Calculated properties

| compound | space group | method | remark | result |
|---|---|---|---|---|
| Ca2NdIn | Fm-3m | PBE | - | unit cell volume 522.0 Å³; number of formula units Z 4 |
| monoclinic SrMg<sub>3</sub>SnN<sub>4</sub> | Cm | r2SCANh | - | cell volume V (Z = 2) 252.4 Å³; volume per atom 14.02 Å³ |
| monoclinic HfZrS<sub>4</sub> | Pc | MACE-MPA-0 (machine-learned potential) | - | cell volume V 242.7 Å³; number of formula units Z 2 |
| Li3AgRe4O8F16 | Pmm2 | r2SCAN+rVV10 | - | unit cell volume 413.8 Å³; number of atoms in the cell 32; volume per atom 12.93 Å³ |
| tetragonal Cu<sub>5</sub>SnSi | P4/mmm | HISS | - | volume of the unit cell 99.02 Å³; number of atoms in the cell 7 |
| MgGa2Te2Se2 | P1 | r²SCAN | - | cell volume V (Z = 1) 204.0 Å³ |
| monoclinic Na<sub>3</sub>Fe<sub>2</sub>O<sub>6</sub> | C2 | r2SCAN+U | - | cell volume 251.0 Å³; number of atoms in the cell 22 |
| SnS2 | Pa-3 | LDA | - | unit-cell volume 244.3 Å³; number of formula units Z 4 |
| C16H14CoN4O2S2 | P-1 | r2SCAN+rVV10 | - | volume of the conventional unit cell (39 atoms) 418.5 Å³ |
| D88 Zr<sub>5</sub>Si<sub>3</sub> | - | RPBE | - | conventional cell volume (16 atoms) 314.6 Å³; volume per atom 19.66 Å³ |
| hexagonal Mg<sub>2</sub>Tl | P-62m | CHGNet 0.3.0 (machine-learned potential) | doubtful: it relaxed to a cell whose proportions differ from the given one's by over 8% | cell volume (Z = 3) 213.8 Å³ |
| monoclinic NaCrGeS<sub>4</sub> | Pm | r²SCAN | - | unit cell volume (7 atoms) 144.2 Å³; volume per atom 20.60 Å³ |
| rhombohedral Hf<sub>3</sub>ZrSe<sub>8</sub> | R-3m | r2SCAN+D3(BJ) | - | unit cell volume (hexagonal axes, 36 atoms) 930.0 Å³ |
| cubic Ca<sub>6</sub>SnO<sub>8</sub> | Fm-3m | HSE06 | - | unit cell volume 864.0 Å³; number of formula units Z 4 |
| monoclinic TaP<sub>2</sub> | C2/m | PBEsol | - | volume of the conventional unit cell 187.4 Å³; number of atoms in the cell 12 |
| tetragonal ZnSn<sub>4</sub>SeTe<sub>4</sub> | I4mm | PBEsol | - | unit cell volume 570.3 Å³; number of atoms in the cell 20 |
| CrB-type PrNi | - | r²SCAN | - | volume of the conventional unit cell (8 atoms) 178.1 Å³ |
| orthorhombic InGa<sub>4</sub>P<sub>3</sub>As<sub>2</sub> | Imm2 | GFN1-xTB (tight binding) | - | volume of the unit cell 466.8 Å³; number of formula units Z 2 |
| InSbPAs | Pmm2 | PBEsol | doubtful: it relaxed to a cell whose proportions differ from the given one's by over 8% | unit-cell volume (Z = 1) 88.96 Å³ |
| Rb4AgI5 | Immm | PBEsol | - | unit cell volume (Z = 2) 857.6 Å³ |
| trigonal ZnBi<sub>2</sub>O<sub>6</sub> | P-31m | MACE-MPA-0 (machine-learned potential) | - | volume of the unit cell (9 atoms) 121.7 Å³; volume per atom 13.52 Å³ |
| monoclinic Zn<sub>3</sub>SiGe<sub>2</sub>P<sub>6</sub> | C2 | PET-MAD-S 1.6+D3(BJ) (machine-learned potential) | - | conventional cell volume (Z = 2) 462.9 Å³; volume per atom 19.29 Å³ |
| D022 TaAl<sub>3</sub> | I4/mmm | PBEsol | - | conventional cell volume 124.6 Å³; number of atoms in the cell 8 |
| rhombohedral BaTi<sub>2</sub>SnO<sub>6</sub> | R3m | r²SCAN | - | volume of the unit cell (hexagonal axes) 386.1 Å³; number of formula units Z 3 |